BeCd<sub>6</sub>Te<sub>7</sub> [R3] was studied in r2SCAN-L, where its unit-cell volume (hexagonal axes, 42 atoms) equals 1398 Å³ and its volume per atom equals 33.29 Å³.
Tl<sub>2</sub>Nb<sub>3</sub>Cl<sub>9</sub> [C2/m] was studied in r2SCAN+rVV10, where its unit-cell volume (Z = 4) equals 1399 Å³ and its volume per atom equals 24.99 Å³.
Within PBEsol, Ga<sub>4</sub>BP<sub>5</sub> [I-4m2] is found to have a unit-cell volume (Z = 2) of 363.9 Å³.
SrMn<sub>4</sub>S<sub>8</sub> [R-3m] was studied in r²SCAN, where its unit-cell volume (hexagonal axes, Z = 3) equals 885.7 Å³ and its volume per atom equals 22.71 Å³.
Within SCAN+rVV10, CuPd [P-6m2] is found to have a unit-cell volume (2 atoms) of 26.30 Å³ and a volume per atom of 13.15 Å³.
Ta<sub>6</sub>MoW<sub>4</sub>Co [Imm2] was studied in EAM (force field), where its unit-cell volume equals 396.5 Å³ and its number of atoms in the cell equals 24.
Within r²SCAN, Nb<sub>4</sub>InC<sub>2</sub>As [P-6m2] is found to have a unit-cell volume of 121.1 Å³, a number of formula units Z of 1 and a volume per atom of 15.14 Å³.
Within r2SCAN+U, Ba2MnGaO5 [Imma] is found to have a unit-cell volume of 529.2 Å³ and a number of formula units Z of 4.
Ta<sub>5</sub>NbS<sub>4</sub>O<sub>4</sub> [Pm] was studied in PBE, where its unit-cell volume equals 236.9 Å³, its number of formula units Z equals 1 and its volume per atom equals 16.92 Å³.
FeBiSbF<sub>8</sub> [Cm] was studied in PBEsol, where its unit-cell volume (22 atoms) equals 316.8 Å³ and its volume per atom equals 14.40 Å³.
In3GaGe10N16 [P1] was studied in r²SCAN, where its unit-cell volume equals 373.5 Å³ and its number of formula units Z equals 1.
Rb<sub>2</sub>PdClF<sub>2</sub>Br [Amm2] was studied in r²SCAN, where its unit-cell volume (14 atoms) equals 356.3 Å³.
Within r²SCAN, rhodium monoxide (RhO) [R-3m] is found to have a unit-cell volume (hexagonal axes) of 139.8 Å³ and a number of atoms in the cell of 12.
Cs<sub>3</sub>PS<sub>3</sub> [R3m] was studied in PET-MAD-S 1.6+D3(BJ) (machine-learned potential), where its unit-cell volume (hexagonal axes, 21 atoms) equals 697.5 Å³.
Within PBEsol, cubic perovskite barium metaplumbate is found to have a unit-cell volume (5 atoms) of 79.28 Å³.
Within r²SCAN, WNi<sub>4</sub>Al [F-43m] (remark: doubtful) is found to have a unit-cell volume (Z = 4) of 283.8 Å³ and a volume per atom of 11.83 Å³.
La<sub>4</sub>BC<sub>5</sub> [P2/m] was studied in r²SCAN, where its unit-cell volume (10 atoms) equals 171.2 Å³.
Within r2SCAN+rVV10, Th<sub>2</sub>PCl<sub>2</sub> [P-3m1] is found to have a unit-cell volume of 134.5 Å³ and a number of atoms in the cell of 5.
FeTi2S4 [C2/m] was studied in MACE-MPA-0 (machine-learned potential), where its unit-cell volume equals 221.2 Å³ and its number of formula units Z equals 2.
K<sub>3</sub>AgAl<sub>4</sub>O<sub>8</sub> [P2<sub>1</sub>2<sub>1</sub>2<sub>1</sub>] was studied in r2SCAN+rVV10, where its unit-cell volume equals 870.4 Å³ and its number of atoms in the cell equals 64.
rhodium (Rh) was studied in optB86b-vdW, where its unit-cell volume (4 atoms) equals 55.12 Å³ and its volume per atom equals 13.78 Å³.
Sb<sub>4</sub>AsPS<sub>4</sub> [Cm] was studied in HSE06+D3(BJ), where its unit-cell volume equals 440.8 Å³, its number of formula units Z equals 2 and its volume per atom equals 22.04 Å³.
Si<sub>7</sub>P<sub>8</sub> [C2/m] was studied in HSE06, where its unit-cell volume (Z = 4) equals 1587 Å³ and its volume per atom equals 26.45 Å³.
Within r²SCAN, Cs4ZnP2 [R-3m] is found to have a unit-cell volume (hexagonal axes, Z = 3) of 907.0 Å³ and a volume per atom of 43.19 Å³.
Within r²SCAN, Pd<sub>4</sub>AgO<sub>8</sub> [C2/m] is found to have a unit-cell volume of 359.0 Å³ and a number of formula units Z of 2.
Within r²SCAN, Ca<sub>3</sub>Hg<sub>2</sub> [P4/mbm] is found to have a unit-cell volume (Z = 2) of 301.6 Å³.
Within HSE06, LuTiTaO<sub>6</sub> [Pnc2] is found to have a unit-cell volume (Z = 4) of 414.7 Å³ and a volume per atom of 11.52 Å³.
Within r²SCAN, CrFeP [Pnma] is found to have a unit-cell volume of 137.4 Å³, a number of atoms in the cell of 12 and a volume per atom of 11.45 Å³.
Within r²SCAN, Mo<sub>2</sub>CoNi [Pmm2] is found to have a unit-cell volume (Z = 1) of 50.99 Å³ and a volume per atom of 12.75 Å³.
Within r²SCAN, Mg<sub>5</sub>Nb<sub>4</sub>O<sub>15</sub> [P1] is found to have a unit-cell volume of 263.5 Å³ and a number of atoms in the cell of 24.
Ga2Al2Sb3P [P3m1] was studied in PBEsol, where its unit-cell volume (8 atoms) equals 212.5 Å³.
Within r2SCAN+rVV10, NaOH·H2O [Pmm2] is found to have a unit-cell volume (6 atoms) of 51.54 Å³.